First-principles data

orthorhombic NpSeI in Pmmn, orthorhombic
functional: r²SCAN+rVV10 shifted to the HSE06 gap
computed absorption onset energy minus bandgap: 0.08 eV
absorption threshold for vertical transitions at α = 10 μm⁻¹: 2.43 eV
coefficient of direct absorption for 589 nm light: 0.00 per μm
ideal solar cell efficiency for a 0.5 μm thick absorber with direct absorption only: 15.3 %